DFT results

r2SCAN run on NiAs-type CuSn (P63/mmc), (10-10) surface, ending in Sn over 2 Cu finished: outer atoms move out from slab middle (Sn) = -0.16 Å